Calculated properties

We ran r2SCAN+U on CsTl2PuCl6 [P21/c] and found that its unit-cell volume (20 atoms) is 712.0 Å³ and its volume per atom is 35.60 Å³.
We ran r²SCAN on ZnZrO₃ [R3̄c] and found that its unit-cell volume (hexagonal axes) is 360.6 Å³, its number of formula units Z is 6 and its volume per atom is 12.02 Å³.
We ran PBEsol on Mg₅OSe₄ [Immm] and found that its unit-cell volume (20 atoms) is 360.2 Å³.
We ran HSE06+D3 on Sb₂Se₃ [Pnma] and found that its unit-cell volume is 512.8 Å³, its number of formula units Z is 4 and its volume per atom is 25.64 Å³.